Calculated properties

crystal; symmetry; system; method; μn (photodiode) [cm²/(V s)]; mobility μp of holes in the photodiode material [cm²/(V s)]
CuBSe2; Pna21; wavelength: 355, thickness: 2000, diameter: 80, bias: 5, gap: HSE06, bands: semilocal; AMSET (on r2SCAN's bands); 192.4; 356.4